crystal & symmetry & case & theory & result \\
\hline
TiWCrC3 (titanium tungsten chromium carbide) & P3m1 & - & r2SCAN+SOC & electronic density of states near the Fermi level (within about 0.2 eV) 0.274 states/eV per atom; maximum local spin moment 2.416 Bohr magnetons; highest atom-resolved orbital moment mL in absolute value 0.016 Bohr magnetons \\
Cu2STe & P-4m2 & biaxially strained by +2.4% in the (100) plane, cell otherwise fixed & PBEsol & electronic density of states near the Fermi level (within about 0.2 eV) 0.654 states/eV per atom; ⟨vF⟩ 4.508 10⁵ m/s; isotropically averaged Drude plasma energy 4.598 eV; direction-averaged ρλ 13.06 10⁻¹⁶ Ω m²; elastic strain energy 12.38 meV/atom; mean biaxial stress (tension positive) 3.821 GPa \\
Ti2CuAl & Amm2 & on the lattice of Sc2CuAl & r2SCAN+SOC & electronic density of states near the Fermi level (within about 0.2 eV) 1.315 states/eV per atom; ⟨vF⟩ 2.097 10⁵ m/s \\
CaCuSi3 (calcium copper silicide) & I4mm & using the CaPtSi3 cell parameters & r2SCAN & electronic density of states near the Fermi level (within about 0.2 eV) 0.193 states/eV per atom; isotropically averaged Drude plasma energy 5.658 eV; ab-plane unscreened plasma frequency 6.683 eV; bare c-axis plasma frequency ωp,c 2.590 eV; direction-averaged ρλ 17.82 10⁻¹⁶ Ω m²; basal-plane resistivity scaling figure of merit (ρ0λ) 13.32 10⁻¹⁶ Ω m² \\
MgPtNiIn & F-43m & - & HSEsol & electronic density of states near the Fermi level (within about 0.2 eV) 0.367 states/eV per atom; ⟨vF⟩ 9.434 10⁵ m/s \\
MnPt6In & P4/mmm & +1.8% shear strain between [110] and [001] & PBEsol & electronic density of states near the Fermi level (within about 0.2 eV) 0.766 states/eV per atom; near-EF spin polarization 14.99 %; maximum local spin moment 3.622 Bohr magnetons; elastic strain energy 1.434 meV/atom; shear stress component 1.685 GPa \\
Al2CuNiPt2Ti2 & P-4m2 & - & MS-B86bl & electronic density of states near the Fermi level (within about 0.2 eV) 0.603 states/eV per atom \\
Au3B2 (gold boride) & R-3c & using the Pt3B2 cell parameters & LDA & electronic density of states near the Fermi level (within about 0.2 eV) 0.347 states/eV per atom \\
Ir3B2 & Imma & -1.5% uniaxial strain along [001], other dimensions held & PBEsol & electronic density of states near the Fermi level (within about 0.2 eV) 0.358 states/eV per atom; elastic strain energy 5.027 meV/atom; uniaxial stress (+ tensile, − compressive) -9.165 GPa \\
intermetallic CoAg2AuIn2 & P-4m2 & using the CoPd2AuIn2 cell parameters & LDA & electronic density of states near the Fermi level (within about 0.2 eV) 0.437 states/eV per atom \\
intermetallic Ti5In3 & Cmmm & - & PBEsol & electronic density of states near the Fermi level (within about 0.2 eV) 1.213 states/eV per atom; Hill-averaged shear modulus GH 46.65 GPa; Hill-averaged Young's modulus 122.7 GPa; Poisson's ratio νH in the Hill approximation 0.315; aggregate compressional wave velocity VP 5.071 km/s; shear sound speed (polycrystalline) 2.635 km/s \\
Na2FeRuSe6 & R-3 & - & LDA & electronic density of states near the Fermi level (within about 0.2 eV) 0.774 states/eV per atom; near-EF spin polarization 5.62 %; maximum local spin moment 2.043 Bohr magnetons \\
MgCdSe2 & P4/mmm & - & PBEsol & electronic density of states near the Fermi level (within about 0.2 eV) 0.160 states/eV per atom; ⟨vF⟩ 3.445 10⁵ m/s \\
intermetallic Pd7Au2 & P-31m & - & PBEsol+SOC & electronic density of states near the Fermi level (within about 0.2 eV) 1.537 states/eV per atom \\
intermetallic Hf2RhAu3 & P4mm & - & r2SCAN & electronic density of states near the Fermi level (within about 0.2 eV) 0.413 states/eV per atom \\
epsilon-NNi3 & - & under biaxial strain of +3% in the (10-10) plane & rev-vdW-DF2 & electronic density of states near the Fermi level (within about 0.2 eV) 0.627 states/eV per atom \\